Computed values

HSE12s run on TaPO₅ in P4/nmm, at 5 GPa finished: calculated lowest direct band-gap energy E_dir = 6.215 eV
HSE06 run on TaN in I41md, +1.6% biaxial strain in the (001) plane finished: calculated lowest direct band-gap energy E_dir = 1.260 eV
HSE12s run on CO₂ in P4₂/mnm, at 0.5 GPa finished: calculated lowest direct band-gap energy E_dir = 9.290 eV
r2SCAN0 run on FeGe₂C₆P₆ in P3̄, in the unit cell of FePb₂C₆P₆ finished: calculated lowest direct band-gap energy E_dir = 2.464 eV
HSE12s run on BaZn3O4 in Cmmm finished: calculated lowest direct band-gap energy E_dir = 2.067 eV
r²SCAN run on Cs₄H₄TeS₃ in Cm finished: calculated lowest direct band-gap energy E_dir = 1.516 eV
MN12-SX run on Ag6P2O6SeS in R3 finished: calculated lowest direct band-gap energy E_dir = 2.123 eV
HISS run on Pd₃Rb₂Se₄ in Fmmm, in the unit cell of Cs₂Pd₃Se₄ finished: calculated lowest direct band-gap energy E_dir = 2.321 eV
HSE06 run on half-Heusler SnPtZr, uniaxial strain ε = -3% along [001] finished: calculated lowest direct band-gap energy E_dir = 2.042 eV, strain-induced change in total energy = 11.04 meV/atom, axial stress under uniaxial loading (tensile positive) = -5.523 GPa
r2SCAN+D3(BJ) run on Hg₅Cd₃O₈ in P1, at 4 GPa finished: calculated lowest direct band-gap energy E_dir = 0.870 eV
HSE06 run on Mg₂CaAs₂O₈ in P3̄, in the unit cell of CaMg₂P₂O₈ finished: calculated lowest direct band-gap energy E_dir = 6.080 eV
PBEsol+D3(BJ) run on Al₃InP₃As in Pmm2, (001) in-plane biaxial strain of +1.5%, no out-of-plane cell relaxation finished: calculated lowest direct band-gap energy E_dir = 1.456 eV
B1WC run on PbMgF4 in Cmcm, on the lattice of BaMgF4 finished: calculated lowest direct band-gap energy E_dir = 6.513 eV
DD-RSH-CAM run on ZnCdHg4Se2Te4 in C2 finished: calculated lowest direct band-gap energy E_dir = 1.941 eV
HSE06 run on 10H-ZnS in P63mc, +1.5% shear strain between [11-20] and [1-100] finished: calculated lowest direct band-gap energy E_dir = 3.378 eV; vs expt.: unstrained ZnS (zincblende, F-43m): band gap 3.66 eV (300 K)
HSE06+D3 run on C₄H₆N₂S₂Ge in Pmmn finished: calculated lowest direct band-gap energy E_dir = 4.646 eV
GLLB-SC run on Mg5ZnO6 in P-3m1, at 10 GPa finished: calculated lowest direct band-gap energy E_dir = 6.574 eV
GW (G0W0 from PBE) run on Ga₄CdP₄Se in R3m, uniaxial strain ε = -1% along [0001] finished: calculated lowest direct band-gap energy E_dir = 2.118 eV
r²SCAN run on SrTeO4 in Pbcn, (001) surface, 7.6 Å film finished: calculated lowest direct band-gap energy E_dir = 2.748 eV
HSE06 run on Ga2AlSb3 in P63mc finished: calculated lowest direct band-gap energy E_dir = 0.904 eV
r²SCAN run on (100)-oriented Sr₄SbTe₂Cl surface in I4/mmm, 9.8 Å thick finished: calculated lowest direct band-gap energy E_dir = 1.447 eV
GW (G0W0 from r2SCAN) run on InHgPS in R3m finished: calculated lowest direct band-gap energy E_dir = 0.827 eV
HSEsol run on C₄H₂₀B₄Cl₂N₂O₆ in P1̄, at 0.5 GPa finished: calculated lowest direct band-gap energy E_dir = 5.346 eV
optB88-vdW run on SnCu₂MgSe₄ in Pmn2₁ (remark: doubtful: the gap is so narrow that the bands may be crossed or inverted) finished: calculated lowest direct band-gap energy E_dir = 0.027 eV